DFT results

stannite Cu2HgSiTe4 in I-42m, Cu on Si's site by HSE06 (remark: further charges may be stable) -> transition level above valence band (-1/-2) 0.52 eV
niobium arsenide in #63 by r²SCAN -> colour CIELAB (L*) 77, colour CIELAB (a*) 0.00, colour CIELAB (b*) 4, colour CIELAB (C*) 4
Ca2US4 in #55 by r²SCAN -> electron mass (along b) 2.4 m_e, electron mass (along c) 2.5 m_e, electron mass (along a) 6.2 m_e
V3CP in #63 by r²SCAN -> rms displacement along one axis at 298 K (V) 0.062 Å, rms displacement along one axis at 298 K (C) 0.062 Å, rms displacement along one axis at 298 K (P) 0.062 Å
SrLaCoO4 in #63 by HSE06 -> theoretical least direct gap 2.56 eV, theoretical band gap with spin-orbit coupling 2.56 eV, theoretical least direct gap with spin-orbit coupling 2.56 eV
La2AuGe2 in #12 by r²SCAN -> mean Bader basin volume (La) 24.1 Å³, mean Bader basin volume (Au) 26.8 Å³, mean Bader basin volume (Ge) 25.8 Å³
lanthanum oxide in #167 by r²SCAN -> static dielectric constant 22 [measured: La2O3 (hexagonal, P-3m1): static permittivity = 30]
GaAlO3 in #33 by r²SCAN -> shear modulus 91.4 GPa, Young's modulus 240 GPa, Poisson ratio 0.31, density 5.00 g/cm³, hydrostatic bulk modulus 209 GPa, universal anisotropy index 0.18
Ca2HfZrN4 in P2/m by r²SCAN -> electron effective mass 0.33 m_e
FeRuP4 in #10 by HSE06+SOC -> undoped Seebeck coefficient with scattering by density of states (600 K) 470 μV/K, undoped Seebeck coefficient with scattering by density of states (900 K) 201 μV/K
Mg7MnO8 in P4/mmm, +1% uniaxial strain along [110], other dimensions held by r²SCAN -> largest spin moment on one atom 4.503 μB, median energy of the optical transitions 11.81 eV, energy relative to the unstrained cell 0.901 meV/atom, uniaxial stress, positive in tension 3.363 GPa
MgHf2O5 in #63 by r²SCAN -> bulk over shear modulus 2.33, longitudinal sound speed 5.91 km/s, transverse sound speed 3.08 km/s, mean sound speed 3.45 km/s, Debye temperature 434 K, minimum lattice thermal conductivity 1.2 W/(m K)